We ran a model fitted to full electron-phonon transport (PBEsol, on bands fitted to HSE06's) on Y2TeSe2 (Immm) (remark: not converged) and found that its optimized power factor S²σ for electron doping (directional mean, model calibrated on full matrix elements) is 4.2 μW/(cm K²).

When YTlS2 (R-3m) (carriers: electrons) is calculated with a model fitted to full electron-phonon transport (PBEsol, on bands fitted to HSE06's, with spin-orbit coupling), the optimized power factor S²σ for electron doping (directional mean, model calibrated on full matrix elements) is 5.1 μW/(cm K²).